r²SCAN+rVV10, at 0 K, by one route gives H5O2F (P21) a spontaneous polarisation of 39.4 μC/cm2.
r²SCAN+rVV10, at 0 K, by one route gives Cs2Nb2OSe5 (P21) a spontaneous polarisation of 26.2 μC/cm2.
r²SCAN, at 0 K, by one route predicts that MgTiO2(OH)2 (Pm) has a spontaneous polarisation of 52.9 μC/cm2.